Simulation summary

Formula  Symmetry  Case  Method  Percentage ratio of third-order to harmonic forces under classical thermal sampling  Percent of heat-carrying phonon scattering due to four-phonon processes  Percentage contribution of tunneling to thermal conductivity
CaCuGe2O6  P2_1/c  temp. 300 K  r2SCAN  15  9  18